{"compound": "ZrTi3C2S2", "space_group": "P3m1", "method": "PET-OMat-S (machine-learned potential)", "unit cell volume (8 atoms) [Å³]": 106.1}
{"compound": "Sc3CoNiPt", "space_group": "I4/mmm", "method": "DFT (r2SCAN)", "remark": "doubtful", "unit cell volume (24 atoms) [Å³]": 393.2}
{"compound": "GaAl2P2N", "space_group": "P3m1", "method": "MACE-MPA-0 (machine-learned potential)", "unit cell volume [Å³]": 102.1, "number of formula units Z": 1}
{"compound": "MgH2F6", "space_group": "C2/c", "method": "DFT (r2SCAN)", "unit cell volume (Z = 4) [Å³]": 378.7, "volume per atom [Å³]": 10.52}
{"compound": "Sc3AuAl2", "space_group": "P4/mmm", "method": "DFT (r2SCAN)", "unit cell volume (6 atoms) [Å³]": 116.0}
{"compound": "Al3GaAs4", "space_group": "P-43m", "method": "revPBE", "unit cell volume [Å³]": 192.8, "number of atoms in the cell": 8}
{"compound": "Ru3Pt2NiAl2", "space_group": "P4/mmm", "method": "DFT (PBEsol)", "unit cell volume [Å³]": 106.6, "number of formula units Z": 1}
{"compound": "AlPS4", "space_group": "I-4", "method": "DFT-LDA", "unit cell volume (12 atoms) [Å³]": 251.0}
{"compound": "Mo2Ru4CuAl", "space_group": "R-3m", "method": "vdW-DF-cx", "unit cell volume (hexagonal axes, Z = 3) [Å³]": 329.7}
{"compound": "BaMgHg2Al2", "space_group": "P-3m1", "method": "BEEF-vdW", "unit cell volume (Z = 1) [Å³]": 155.8}
{"compound": "In2GaP3", "space_group": "Imm2", "method": "DFT (PBEsol)", "unit cell volume [Å³]": 282.0, "number of formula units Z": 2}
{"compound": "MgPt2Sn3", "space_group": "P42/mcm", "method": "DFT (r2SCAN)", "unit cell volume (12 atoms) [Å³]": 260.9}
{"compound": "Sc6Se5", "space_group": "C2/m", "method": "PET-OMat-S (machine-learned potential)", "unit cell volume (22 atoms) [Å³]": 474.8}
{"compound": "NaAgSe", "space_group": "P4/nmm", "method": "DFT (PBEsol)", "unit cell volume (Z = 2) [Å³]": 126.9, "volume per atom [Å³]": 21.15}
{"compound": "Mg2Zn3Te5", "space_group": "R3m", "method": "PBE+D3", "unit cell volume (hexagonal axes, 30 atoms) [Å³]": 937.8}
{"compound": "Li2MoNF5", "space_group": "P1", "method": "DFT (r2SCAN)", "unit cell volume (18 atoms) [Å³]": 230.4}